Simulation summary

Formula & Space group & Theory & Computed electronic band gap [eV] \\
\hline
Sr3MgPdO6 & R-3c, rhombohedral & HSE06 & 4.01 \\